DFT results

| crystal | symmetry | case | method | remark | result | measured |
|---|---|---|---|---|---|---|
| Mg3VO4 | Cmmm | at 300 K | r2SCAN+U | - | lattice thermal conductivity within one 100 nm grain (a) 17 W/(m K); lattice thermal conductivity within one 100 nm grain (b) 15 W/(m K); lattice thermal conductivity within one 100 nm grain (c) 22 W/(m K) | - |
| calcium lead tin chloride CaPbSn2Cl8 | P-1, No. 2 | - | r2SCAN+rVV10 shifted to the HSE06 gap | - | refractive index at long wavelengths 2.00; electronic permittivity 3.98; refractive index at 589 nm 2.07; birefringence at long wavelengths 0.067; birefringence at 589 nm 0.074; Abbe number 18 | - |
| BaSrMgSbAs | Cmc21, No. 36 | - | r2SCAN+rVV10 | - | hole mass (along a) 0.25 m_e; hole mass (along c) 1.6 m_e; hole mass (along b) 2.3 m_e | - |
| samarium rhenium oxide Sm2ReO5 | P4/n, No. 85 | - | r²SCAN | - | elastic constant (C11) 269 GPa; elastic constant (C12) 128 GPa; elastic constant (C13) 90.6 GPa; elastic constant (C33) 195 GPa; elastic constant (C44) 68.2 GPa; elastic constant (C66) 65.0 GPa | - |
| copper titanium sulfide Cu3Ti8S16 | C2/m, No. 12 | - | r²SCAN | - | resistivity times mean free path along worst axis 69.4 ×10⁻¹⁶ Ω m² | - |
| Sc2O2Se | P63/mmc, No. 194 | - | r²SCAN | - | mean longitudinal polar phonon 63 meV | - |
| Cs2SnBrCl3I2 | Fmm2, No. 42 | +3% (100) biaxial strain, out-of-plane dimension fixed | r²SCAN | without LO-TO splitting | highest zone-center phonon 274 cm-1 | - |
| Cs7O | P-6m2 | - | r²SCAN | - | interband ε2 (0.5 eV) 7.7; interband ε2 (0.75 eV) 2.8; interband ε2 (1 eV) 1.7; interband ε2 (1.25 eV) 1.2; interband ε2 (1.5 eV) 0.77; interband ε2 (2 eV) 0.56 | - |
| calcium hafnium zirconium nitride Ca3HfZr2N6 | C2/m, No. 12 | small electron polaron | r²SCAN | no self-trapped carrier was found | trapping energy 0.00 eV | - |
| amorphous Al95Hf5 oxide | - | - | r2SCAN+rVV10 | a learned potential made the glass | electronic dielectric constant 2.92; static dielectric constant 8.99 | - |
| KSbF6 | Fm-3m, No. 225 | - | GGA-PBEsol | - | mean electronic relative permittivity 1.663; long-wavelength refractive index (mean over directions) 1.290; birefringence (extraordinary less ordinary index) 0.000 | - |
| Y2NiSi3 | P6/mmm | - | r²SCAN | - | plasma frequency 3.36 eV; rms Fermi velocity 4.63 ×10⁵ m/s; resistivity times mean free path 21.2 ×10⁻¹⁶ Ω m²; lowest plasma frequency 3.09 eV; highest plasma frequency 3.49 eV; resistivity times mean free path along best axis 20.3 ×10⁻¹⁶ Ω m² | - |
| intermetallic RhSnPb | Cmce, No. 64 | 1/1 SL | MACE-MPA-0 (machine-learned potential) | - | bulk modulus 85 GPa | - |
| Ge4Se3S | P-1, No. 2 | Se-on-Ge antisite (SeGe), 2i site at (0.24, 0.62, 0.62), under the growth conditions most favorable for the defect | r2SCAN+rVV10 with HSE06 band edges | further charges may be stable | formation energy with Fermi level at valence band top (charge +2) 2.12 eV; formation energy with Fermi level at valence band top (charge +1) 2.22 eV; formation energy with Fermi level at valence band top (charge 0) 2.10 eV; formation energy with Fermi level at valence band top (charge -1) 2.79 eV; formation energy with Fermi level at valence band top (charge -2) 3.36 eV | - |
| actinium iron indium oxide Ac2FeInO6 | C2/m, No. 12 | - | r2SCAN+U shifted to the HSE06 gap | - | refractive index at long wavelengths 2.10; electronic permittivity 4.42; refractive index at 589 nm 2.16; birefringence at long wavelengths 0.031; birefringence at 589 nm 0.033; Abbe number 28 | - |
| calcium lanthanum bismuth oxide Ca4La2Bi3O2 | I4/mmm, No. 139 | - | r2SCAN+rVV10 | - | electrons per atom (filled shells, Bi 6p) 4.4; band centre from the Fermi level (filled shells, Bi 6p) -2.72 eV; electrons per atom (filled shells, O 2p) 5.2; band centre from the Fermi level (filled shells, O 2p) -5.09 eV | - |
| strontium ruthenium oxide SrRuO3 | Pnma, No. 62 | - | r²SCAN | - | mean linear thermal expansion at 300 K 8.3 ppm/K; mean linear thermal expansion from 300 to 1000 K 9.8 ppm/K; fully quasi harmonic thermal expansion at 300 K 8.7 ppm/K; electrons part of thermal expansion 0.1 ppm/K; mean Gruneisen parameter at 300 K 1.63; thermal pressure at 300 K 4.6 MPa/K | linear thermal expansion coefficient 10.3 10⁻⁶/K (mean coefficient, undoped, dilatometry and HT-XRD) |
| Y3Mg3RhCuGa | P-6 | - | r²SCAN | - | wavelength (dip in reflectance) 650 nm; reflectance (dip in reflectance) 58 % | - |
| Ca2Ir2GaAl | C2/c | (001) surface, 8.3 Å film | BLYP | - | density of states within about 0.2 eV of the Fermi level 0.530 states/eV per atom | - |
| RuC4O4F6 | P-1 | - | r2SCAN+rVV10 | - | energy above hull 134 meV/atom; cohesive energy 5.05 eV/atom; density 2.98 g/cm³ | - |
| cesium zinc actinium fluoride Cs2Zn3AcF12 | R-3m, No. 166 | - | r²SCAN | - | magnetisation 0.040 T; spin polarisation at Fermi level -99 % | - |
| LiYSiO4 | Pnma | - | r²SCAN | - | calculated band gap 5.5 eV | - |
| indium aluminum oxide In3AlO6 | R-3, No. 148 | - | PBEsol, with HSE06's band energies | - | acoustic phonons' share of the electrons' resistance, to the nearest 5% 0.00 %; momentum relaxation time of electrons 59 fs; electron mobility from full matrix elements, along the best axis 400 cm²/(V s); size of the Seebeck coefficient with 10¹⁸ electrons per cm³, by that model 270 μV/K; electrons' density-of-states mass on HSE06's bands 0.26 mₑ; acoustic phonons' share of the holes' resistance, to the nearest 5% 5 % | - |
| LaMgReO6 | P312 | - | r²SCAN | - | field gradient Vzz (La) -4.55 ×10²¹ V/m²; field gradient's asymmetry (La) 0.00; quadrupole coupling size (La) 22.7 MHz; highest NQR line (La) 4.85 MHz; field gradient Vzz (Mg) 0.143 ×10²¹ V/m²; field gradient's asymmetry (Mg) 0.00 | - |